Simulation summary

[r²SCAN] LaPd7Zn5 [Imm2]: mean atomic volume = 15.7 A^3/atom
[MACE-MPA-0 (machine-learned potential)] Pd2ZnAl [Fm-3m]: Γ-point frequency of the computational cell's topmost phonon branch = 261.6 cm^-1
[r2SCAN+rVV10] Ag3AsSe4 [P-43m]: centre of gravity of the occupied Se 4p states with respect to the Fermi energy = -3.07 eV
[r2SCAN+rVV10] Bi2Se2S [Pnma]: convex hull distance ΔE_hull = 9 meV/atom, E_coh = 3.15 eV atom⁻¹, D_calc = 7.47 g/cm^3, formation enthalpy with spin-orbit coupling = -0.326 eV atom⁻¹
[r2SCAN with HSE06 band edges] MgAs4 [P41212], H_i center, in the growth that favours it most: defect formation energy at mid-gap = 1.55 eV
[r2SCAN + SOC] CaCo4Sn4Ge2 [I-42m]: mL(Co) with spins along the c direction = 0.006 μB, Co orbital moment for magnetization along the a axis = 0.005 μB
[r²SCAN] monoclinic HfO2 [P21/c], Ca on Hf's site next to Sc on Hf's site (remark: the host may rearrange around Ca_Hf–Sc_Hf(-1)): charge-state transition level (1-/3-) referenced to the VBM = 0.81 eV
[r2SCAN with HSE06 band edges] BiB2O4F [P32], V_Bi center (remark: further charges may be stable): charge-state transition level (2+/1+) referenced to the VBM = 1.02 eV, charge-state transition level (2+/1+) under the CBM = 4.93 eV, charge-state transition level (1+/0) referenced to the VBM = 1.61 eV, donor ionization energy (1+/0) = 4.34 eV, charge-state transition level (2-/3-) referenced to the VBM = 2.31 eV, charge-state transition level (2-/3-) under the CBM = 3.64 eV
[r2SCAN+rVV10 and r2SCAN] C12H24INaO6 [R-3]: frequency ω of the strongest infrared-active mode = 1110 cm^-1, IIR of the strongest band = 516 km/mol, summed IR intensity ΣI_IR = 3699 km/mol, largest ωLO among the polar modes = 3118 cm^-1
[r2SCAN+rVV10] C4H6MnN6O3 [P21/c]: nitrogen 2p occupation number per atom = 3.5, occupied N 2p band center relative to the valence band maximum = -4.51 eV, hydrogen 1s occupation number per atom = 0.4, occupied H 1s band center relative to the valence band maximum = -8.56 eV
[r2SCAN+rVV10] ZnInAlSe4 [I-4]: modulus of rigidity = 23.5 GPa, modulus of elasticity = 59.7 GPa, Poisson's ratio = 0.27, D_calc = 4.93 g/cm^3, bulk modulus of elasticity = 43.4 GPa, universal anisotropic index = 1.0
[r²SCAN] Sc5AsP4 [I4/m]: plasma frequency = 2.70 eV, √⟨v_F²⟩ = 7.31 ×10⁵ m/s, ρ0 × λ = 49.9 ×10⁻¹⁶ Ω m², smallest intraband plasma frequency = 2.67 eV, ħω_p (max) = 2.72 eV, ρλ product along the best axis = 49.3 ×10⁻¹⁶ Ω m²
[r2SCAN shifted to the HSE06 gap] Ba2RhTaO6 [P63/mmc]: n⊥c (λ = 589 nm) = 2.26, refractive index along the c axis at 589 nm = 2.32
[r²SCAN] Tl2MnScO6 [P1]: mh* (15° from b*) = 4.1 mₑ, hole mass along an axis tilted 12° from [101] = 14 mₑ, hole mass along an axis tilted 18° from [10−1] = 16 mₑ
[r²SCAN] Na2CuZnF8 [Cmmm]: net magnetization = 0.08 Bohr magnetons per atom
[r2SCAN+U] BiCrF6 [R-3] (remark: has imaginary modes; without LO-TO splitting): highest phonon wavenumber at q = 0 (without LO–TO splitting) = 577 cm^-1